Computed values

KB<sub>2</sub>F<sub>7</sub> (P2<sub>1</sub>/c, No. 14), temperature: 300
functional: PET-MAD, anharmonic (SCPH), static frequency at 300 K, on a structure that the potential relaxed and DFT didn't
static frequency of the lowest-lying zone-centre optic mode at 300 K by SCPH with a machine-learning interatomic potential: 27 cm⁻¹

Lu<sub>7</sub>Y<sub>2</sub>Cu<sub>6</sub> (I4/mmm, No. 139)
functional: r2SCAN
highest Γ-point phonon frequency without LO–TO splitting: 138 cm⁻¹
lowest optical phonon frequency: 23 cm⁻¹
ν(Y) for oscillation in unison with its own images: 91 cm⁻¹

Cs<sub>3</sub>Rb(TeO<sub>3</sub>)<sub>2</sub> (P321, No. 150)
functional: r2SCAN+rVV10
atomic volume: 25 Å^3/atom

monoclinic In<sub>2</sub>Ge<sub>2</sub>O<sub>7</sub>
functional: a calculation of effective masses (r2SCAN on HSE06's structure, without spin-orbit coupling)
smallest principal effective mass of holes: 1.53 mₑ
largest principal effective mass of holes: 7.94 mₑ
splitting between the top two valence bands at the VBM: 0.38 eV
smallest vertical gap to the next band up among states near the conduction band edge: 4.47 eV
closest approach in energy of the top valence band to the next lower band around the VBM: 0.02 eV